Calculated properties

With MACE-MPA-0 (machine-learned potential), we obtain for W₃Ru [Pm3̄n] a cell volume (8 atoms) of 120.8 Å³. With r2SCAN, we obtain for Cu₃PdN [Pm3̄m] a unit cell volume of 57.05 Å³ and a number of formula units Z of 1. With LDA, we obtain for Fe₂PtNi [P2/m] a conventional cell volume (4 atoms) of 47.23 Å³. Calculations on Sr₂PH [P4/mmm] with PBE yield a unit-cell volume (4 atoms) of 100.8 Å³. With PBEsol, we obtain for AlCl3 [R-3c] a conventional cell volume (hexagonal axes, Z = 6) of 478.9 Å³. With r2SCAN, we obtain for ThIr₂Si₂ [I4/mmm] a cell volume (Z = 2) of 178.1 Å³. With MS2, we obtain for RuIrNi₂Al₄ [Pmm2] a cell volume V (8 atoms) of 100.3 Å³. With AM05, we obtain for RuSi2 [Fm-3m] a conventional cell volume (12 atoms) of 177.6 Å³ and a volume per atom of 14.80 Å³.